First-principles data

Measurements on KBF4 (Pnma) find a density of 2.498 g/cm³ (orthorhombic, 293 K).
Q: What does r²SCAN give for avogadrite (KBF₄) in #62?
A: The energy above hull is 0.0 meV/atom, the cohesive energy is 5.01 eV/atom and the density is 2.60 g/cm³.

Q: What does r2SCAN+U give for B2 Ba1 Ni1 O5 in #1?
A: The energy above hull is 59 meV/atom and the density is 4.21 g/cm³.

Task: estimate the r2SCAN+rVV10 result for Cl3 Ge1 Tl1 in #11.
Answer: energy above hull 0.0 meV/atom, cohesive energy 3.17 eV/atom, density 4.56 g/cm³ and formation energy with spin-orbit coupling -1.062 eV/atom

Q: What does r2SCAN+rVV10 give for Ba2CaP2 in P21/c?
A: The energy above hull is 0.0 meV/atom, the cohesive energy is 4.06 eV/atom and the density is 3.78 g/cm³.

Q: What does r2SCAN+rVV10 give for Ag1 Br1 S1 Sr1 in #166?
A: The energy above hull is 35 meV/atom, the cohesive energy is 3.95 eV/atom and the density is 4.74 g/cm³.

Q: What does r2SCAN+rVV10 give for CsEuBi in P4/nmm?
A: The energy above hull is 0.0 meV/atom, the cohesive energy is 2.77 eV/atom, the density is 5.80 g/cm³ and the formation energy with spin-orbit coupling is -0.847 eV/atom.

Q: What does r2SCAN+U give for Cr1 F8 Na2 Tl1 in #65?
A: The energy above hull is 24 meV/atom, the density is 4.56 g/cm³ and the formation energy with spin-orbit coupling is -2.697 eV/atom.

Q: What does r2SCAN+U give for Ba3CuSb2O9 in Cc?
A: The energy above hull is 0.0 meV/atom, the density is 6.80 g/cm³ and the formation energy with spin-orbit coupling is -2.263 eV/atom.